Computed values

Formula  Space group  Case  Functional  Result
trigonal strontium tantalum oxide Sr4Ta2O9  P-3c1, trigonal  T = 300 K  r2SCAN meta-GGA  κL ∥ a (within one 100 nm grain) 1.5 W m⁻¹ K⁻¹; κL along b in a single 100 nm grain 1.5 W m⁻¹ K⁻¹; intragranular κ_lat along the c axis (grain size 100 nm) 1.7 W m⁻¹ K⁻¹
Sc2Zn16Si  R3m  -  r2SCAN meta-GGA  real dielectric function ε1(633 nm) 2.8; dielectric loss factor ε″ at 633 nm wavelength 31